Calculated properties

Q: What does r²SCAN+rVV10 give for LiMgAs (P4/nmm)?
A: The relative total energy ΔE of the half-Heusler structure is -133 meV/atom.